First-principles data

r2SCAN+U run on orthorhombic Cs2MnSiO4 [Cmc2_1, orthorhombic] finished: cell volume V = 615.4 Å³, number of formula units Z = 4
r2SCAN+D3(BJ) run on monoclinic AlIn3Br12 [C2, monoclinic] finished: unit cell volume = 969.7 Å³, number of atoms in the cell = 32
r2SCAN+rVV10 run on BaZrS3 [Pm-3m] finished: volume of the unit cell = 126.0 Å³, number of atoms in the cell = 5
PBEsol run on cubic Na3AsS4 [I-43m, cubic] finished: conventional cell volume = 342.0 Å³, number of formula units Z = 2